| formula | symmetry | theory | result |
|---|---|---|---|
| Pd2Hg5 | P4/mbm | r2SCAN | volume of the unit cell 283.6 Å³; number of atoms in the cell 14 |
| BaPdAgGa | R3m | HSE12s | volume of the unit cell (hexagonal axes) 306.4 Å³; number of formula units Z 3 |